Simulation summary

- TiMo [Cmmm, orthorhombic]: optB88-vdW cell volume (4 atoms) 63.45 Å³
- PdPt5Cu2 [I4/mmm, tetragonal]: HSE12s cell volume 228.8 Å³, number of formula units Z 2, volume per atom 14.30 Å³
- Cd3Bi2S2Cl8 [C2/m, monoclinic]: r2SCAN+D4 cell volume (Z = 2) 782.4 Å³
- AgZn2ScSe4 [Pm, monoclinic]: PBEsol cell volume 195.8 Å³, number of formula units Z 1
- CuMg2AlSe4 [I-4, tetragonal]: r²SCAN cell volume 381.9 Å³, number of formula units Z 2
- InAl4N5 [Cc, monoclinic]: HSE06 cell volume 449.6 Å³, number of atoms in the cell 40, volume per atom 11.24 Å³
- ZnP2 [C2/c, monoclinic]: r2SCAN+rVV10 cell volume 901.4 Å³, number of atoms in the cell 48
- In5AlP6 [Pm, monoclinic]: HSE06 cell volume 296.5 Å³, number of formula units Z 1
- BaLaNbO5 [P3, trigonal]: r²SCAN cell volume (24 atoms) 351.1 Å³
- NbWMo2Se8 [Pmm2, orthorhombic]: HSE06+D3(BJ) cell volume 229.9 Å³, number of formula units Z 1
- Pd2Al [Pnma, orthorhombic]: PBE0 cell volume (12 atoms) 172.2 Å³
- CsKAgBiI6 [F-43m, cubic]: PET-OMAD-S (machine-learned potential) cell volume 1688 Å³, number of formula units Z 4
- SrInN [P4/nmm, tetragonal]: PET-OMAD-S (machine-learned potential) cell volume 122.0 Å³, number of formula units Z 2, volume per atom 20.34 Å³
- NaLiHSiB3O8 [P21/c, monoclinic]: PBE0 cell volume (60 atoms) 598.2 Å³, volume per atom 9.970 Å³
- K2CaMg2Te4 [C2/m]: MACE-MPA-0 (machine-learned potential) cell volume 642.1 Å³, number of atoms in the cell 18, volume per atom 35.67 Å³
- Cr5Sn [P-3m1, trigonal]: PBEsol cell volume (Z = 1) 77.22 Å³
- TaNbP2 [Pc, monoclinic]: PET-MAD-S 1.6 (machine-learned potential) cell volume 126.9 Å³, number of formula units Z 2
- Ni4Ag [R-3m, rhombohedral]: HSE06 (remark: doubtful) cell volume (hexagonal axes) 190.9 Å³, number of atoms in the cell 15
- Li2CSe3 [P63/mcm, hexagonal]: PBE cell volume 230.1 Å³, number of formula units Z 2
- CdHgZnTe3 [Cm, monoclinic]: Stillinger-Weber (force field) cell volume 382.8 Å³, number of atoms in the cell 12
- Cr2TiV2O10 [Pc]: r2SCAN+U cell volume (30 atoms) 300.3 Å³, volume per atom 10.01 Å³
- FeCoSb4 [P2/m, monoclinic]: r²SCAN cell volume 122.0 Å³, number of atoms in the cell 6
- Zr4NS [I41md, tetragonal]: PBEsol cell volume 433.8 Å³, number of atoms in the cell 24
- Rb2TiCl2I4 [C2/m]: HSE06 cell volume 699.1 Å³, number of atoms in the cell 18